Computed values

Compound & Space group & System & Theory & Result \\
\hline
In2Sn intermetallic & C2/m, no. 12 & (20-1)-oriented surface & r2SCAN+rVV10 & work function 4.18 eV \\
M'-type terbium tantalate & - & - & r2SCAN & elastic constant (C11) 324 GPa; elastic constant (C12) 101 GPa; elastic constant (C13) 131 GPa; elastic constant (C22) 213 GPa; elastic constant (C23) 101 GPa; elastic constant (C33) 329 GPa \\